* F-43m GaP(110) on P-4m2 AlInP2(112) [zincblende (110)], fit 2: r2SCAN+rVV10 with dielectric-dependent hybrid r2SCAN band edges (remark: not checked against measurements) valence band lineup (film measured from the substrate) 0.18 eV, conduction band lineup (film measured from the substrate) 0.11 eV
* Cu2CdGeTe4(001) grown on indium phosphide (110): r2SCAN+rVV10 with HSE06 band edges valence band lineup (film measured from the substrate) 0.80 eV, conduction band lineup (film measured from the substrate) -0.05 eV
* P-3m1 Mg3Nb6O11(11-20) on F-43m ZnTe(110): r2SCAN+rVV10 with HSE06 band edges valence band lineup (film measured from the substrate) 0.68 eV, conduction band lineup (film measured from the substrate) -0.17 eV
* Pna21 LiB3O5(100) on P63/mmc InSe(0001): r2SCAN+rVV10 with HSE06 band edges valence band lineup (film measured from the substrate) -3.67 eV, conduction band lineup (film measured from the substrate) 3.63 eV
* InGaSb2(100) [zincblende (110)] grown on ruthenium monosilicide (100): r2SCAN+rVV10 with HSE06 band edges valence band lineup (film measured from the substrate) -0.09 eV, conduction band lineup (film measured from the substrate) -0.67 eV
* P4mm BaTiO3(100) on C2/m As2Te3(100): r2SCAN+rVV10 with HSE06 band edges valence band lineup (film measured from the substrate) -2.02 eV, conduction band lineup (film measured from the substrate) 0.60 eV
* ScAlN2(100) [wurtzite (11-20)] grown on indium nitride (10-10): r2SCAN+rVV10 with HSE06 band edges valence band lineup (film measured from the substrate) -0.56 eV, conduction band lineup (film measured from the substrate) 2.96 eV
* Zr2N2S(0001) grown on strontium hydride bromide (001): r2SCAN+rVV10 with HSE06 band edges valence band lineup (film measured from the substrate) 1.44 eV, conduction band lineup (film measured from the substrate) -1.91 eV
* P-3m1 CaMg2Bi2(0001) on R-3 ZnPtF6(01-12): r2SCAN+rVV10 with HSE06 band edges valence band lineup (film measured from the substrate) 3.88 eV, conduction band lineup (film measured from the substrate) 0.183 eV
* hafnium germanate (001) grown on zinc tungstate (010): r2SCAN+rVV10 with HSE06 band edges valence band lineup (film measured from the substrate) 0.103 eV, conduction band lineup (film measured from the substrate) 2.00 eV
* titanium dioxide (110) (P4_2/mnm) grown on sodium iodide (110), coincidence cell 2: r2SCAN+rVV10 with HSE06 band edges valence band lineup (film measured from the substrate) -1.40 eV, conduction band lineup (film measured from the substrate) -2.49 eV
* hexagonal zinc sulfide (10-10) [4H polytype] grown on potassium triselenide (110): r2SCAN+rVV10 with HSE06 band edges valence band lineup (film measured from the substrate) -1.15 eV, conduction band lineup (film measured from the substrate) 0.81 eV
* disilicon dinitride oxide (010) grown on barium stannate (100): r2SCAN+rVV10 with HSE06 band edges valence band lineup (film measured from the substrate) 0.822 eV, conduction band lineup (film measured from the substrate) 4.89 eV
* potassium selenide (110) grown on barium zirconate (110): r2SCAN+rVV10 with HSE06 band edges valence band lineup (film measured from the substrate) 1.26 eV, conduction band lineup (film measured from the substrate) -0.455 eV
* magnesium telluride (10-10) grown on CaMg2As2(0001): r2SCAN+rVV10 with HSE06 band edges valence band lineup (film measured from the substrate) -1.01 eV, conduction band lineup (film measured from the substrate) 0.262 eV
* beryllium carbide (111) grown on praseodymium aluminate (10-11): r2SCAN+rVV10 with HSE06 band edges (remark: 4f levels left out) valence band lineup (film measured from the substrate) 4.60 eV, conduction band lineup (film measured from the substrate) 1.07 eV
* Ba2ZnAs2(010) grown on Ba3In2O6(001): r2SCAN+rVV10 with HSE06 band edges valence band lineup (film measured from the substrate) 2.12 eV, conduction band lineup (film measured from the substrate) 1.12 eV
* I4/mmm SnF4(001) on R3m InSe(0001): r2SCAN+rVV10 with HSE06 band edges valence band lineup (film measured from the substrate) -5.43 eV, conduction band lineup (film measured from the substrate) -1.01 eV
* sodium bromide (100) grown on distrontium silicide (001): r2SCAN+rVV10 with HSE06 band edges valence band lineup (film measured from the substrate) -4.36 eV, conduction band lineup (film measured from the substrate) 0.188 eV
* gallium phosphide (110) grown on InGaP2(112) [zincblende (110)]: r2SCAN+rVV10 with HSE06 band edges (remark: not checked against measurements) valence band lineup (film measured from the substrate) -0.17 eV, conduction band lineup (film measured from the substrate) 0.26 eV
* indium arsenide (110) grown on CdZnTe2(112) [zincblende (110)]: hybrid DFT (HSE06) (remark: not checked against measurements) valence band lineup (film measured from the substrate) 0.05 eV, conduction band lineup (film measured from the substrate) -1.19 eV
* Cmcm Sr3Sn2O7(100) on Fm-3m AgCl(100): r2SCAN+rVV10 with HSE06 band edges valence band lineup (film measured from the substrate) -1.09 eV, conduction band lineup (film measured from the substrate) 0.69 eV
* Y3TaO7(100) grown on titanium dioxide (101) (I4_1/amd): r2SCAN+rVV10 with HSE06 band edges valence band lineup (film measured from the substrate) 0.66 eV, conduction band lineup (film measured from the substrate) 2.13 eV
* sodium selenide (110) grown on silicon(111), coincidence cell 2: r2SCAN+rVV10 with HSE06 band edges valence band lineup (film measured from the substrate) -1.94 eV, conduction band lineup (film measured from the substrate) -0.111 eV
* Ho2O2Se(0001) grown on manganese phosphorus trisulfide (001): r2SCAN+rVV10 with HSE06 band edges (remark: 4f levels left out) valence band lineup (film measured from the substrate) 2.07 eV, conduction band lineup (film measured from the substrate) 2.04 eV
* calcium sulfide (100) grown on barium tritelluride (001): r2SCAN+rVV10 with HSE06 band edges valence band lineup (film measured from the substrate) 0.673 eV, conduction band lineup (film measured from the substrate) 2.69 eV
* germanium(110) grown on copper indium diselenide (110): hybrid DFT (HSE06) valence band lineup (film measured from the substrate) 0.72 eV; vs measured: the interface of Ge with CuInSe2: valence band offset = 0.48 eV (in size, amorphous Ge on fractured CuInSe2, staggered gaps, photoemission)
* tellurium(10-10) grown on thallium indium diselenide (110): r2SCAN+rVV10 with HSE06 band edges valence band lineup (film measured from the substrate) 0.00862 eV, conduction band lineup (film measured from the substrate) -0.528 eV
* Fd-3m CoAl2O4(110) on Fd-3m ZnAl2O4(110): r2SCAN+rVV10 with HSE06 band edges valence band lineup (film measured from the substrate) 1.31 eV, conduction band lineup (film measured from the substrate) 0.357 eV
* germanium monosulfide (001) grown on cubic cadmium sulfide (110): r2SCAN+rVV10 with HSE06 band edges valence band lineup (film measured from the substrate) 1.48 eV, conduction band lineup (film measured from the substrate) 1.05 eV
* zinc-blende boron nitride (110) grown on strontium molybdate (112): r2SCAN+rVV10 with HSE06 band edges valence band lineup (film measured from the substrate) 1.85 eV, conduction band lineup (film measured from the substrate) 2.46 eV
* InGaAs2(112) [zincblende (110)] grown on AlInP2(112) [zincblende (110)]: r2SCAN+rVV10 (remark: not checked against measurements) valence band lineup (film measured from the substrate) 0.68 eV, conduction band lineup (film measured from the substrate) -0.89 eV